When LiCuP2N4 (I-4) is calculated with DFT (r2SCAN), the total magnetization is 0.00 μB per formula unit. We ran DFT (r2SCAN) on BeTi2ScC4 (Immm) and found that its total magnetic moment per formula unit is 0.00 μB. We ran hybrid DFT (HSE06) on Nd2GeP (Cmcm) (remark: 4f moments left out) and found that its total magnetic moment per formula unit is 0.00 μB. When MnW3 (Fm-3m) is calculated with revTPSS, the total magnetic moment per formula unit is 1.28 μB. When ε-zirconium dihydride is calculated with DFT (r2SCAN), the magnetic moment is 0.00 μB/formula unit. When NiNd2O4 (I4/mmm) is calculated with hybrid DFT (HSE06) (remark: other calculations of this phase find no net moment), the net moment is 6.00 μB/formula unit. When D03 trimanganese silicide is calculated with DFT-PBEsol (remark: doubtful), the magnetic moment is 1.09 μB per formula unit. When Pt3NaP (P4/nmm) is calculated with DFT (r2SCAN), the magnetic moment is 0.00 μB per formula unit. We ran r2SCAN+rVV10 on CsK(SH)(SeH) (P21) and found that its total spin moment is 0.00 μB per formula unit. When Al2Cu6CoAg3 (Cm) is calculated with hybrid DFT (HSE06) (remark: another spin order may be lower), the magnetic moment is 2.02 μB per formula unit. When ZnAu6Mn (Pcca) is calculated with DFT (r2SCAN) (remark: the magnetic order is undecided), the total magnetic moment is 4.46 μB/formula unit. We ran DFT (r2SCAN) on GaCo3Mn4C (P4/nmm) and found that its total magnetic moment per formula unit is 17.13 μB. When CrMoO4 (Cmmm) is calculated with r2SCAN+U, the magnetic moment is 4.00 μB/formula unit. When NdAgS2 (P2_1/c) is calculated with DFT-PBE (remark: 4f moments left out), the total magnetic moment is 0.00 μB/formula unit. We ran DFT (r2SCAN) on MgNa2GeS4 (I-4) and found that its total magnetization is 0.00 μB per formula unit. When Zr3GaS3 (P2_1/m) is calculated with DFT (r2SCAN), the net moment per formula unit is 0.00 μB. When MnLiAs (P4/nmm) is calculated with DFT-PBEsol (remark: other calculations of this phase find no net moment), the magnetic moment is 1.54 μB/formula unit. When NiBa3O4 (Pbam) is calculated with DFT (r2SCAN), the net moment is 0.00 μB/formula unit. We ran r2SCAN+rVV10 on Mg7CuO8 (P2/m) (remark: another spin order may be lower) and found that its net moment is 1.00 μB/formula unit. When Al3BAs4O16 (I-4) is calculated with DFT (r2SCAN), the magnetic moment is 0.00 μB per formula unit. We ran DFT (r2SCAN) on Sc2ReRu (P4/mmm) and found that its total spin moment per formula unit is 0.00 μB. When ScTiBr6 (R-3) is calculated with optB88-vdW (remark: another spin order may be lower), the magnetic moment is 1.00 μB per formula unit. When Au6Ta5C4 (P-3m1) is calculated with DFT (r2SCAN), the magnetic moment per formula unit is 0.00 μB. When WIr2Te6 (P-1) is calculated with r2SCAN+rVV10, the magnetic moment is 0.00 μB/formula unit. When GaZnNb (I4_1/amd) is calculated with DFT-PBE, the total spin moment is 0.00 μB per formula unit. We ran HSE06+D3 on CuI (P-3m1) and found that its total spin moment per formula unit is 0.00 μB. We ran DFT (r2SCAN) on HgCu2SiSeS3 (Cm) and found that its magnetic moment is 0.00 μB per formula unit. We ran DFT (r2SCAN) on InCo2Zr2 (Cmmm) and found that its magnetic moment per formula unit is 0.00 μB. When Heusler MnFe2Si is calculated with vdW-DF3-opt2 (remark: in its own antiferromagnetic order), the magnetic moment per formula unit is 0.00 μB. When AlMn2 (I4/mmm) is calculated with DFT (r2SCAN), the magnetic moment is 0.00 μB per formula unit. When Mn2LiNa3Br4Cl4 (Pm) is calculated with DFT (LDA) (remark: another spin order may be lower), the net magnetic moment is 10.00 μB per formula unit. When OsSeS (P2_13) is calculated with hybrid DFT (HSE06), the total spin moment per formula unit is 0.00 μB.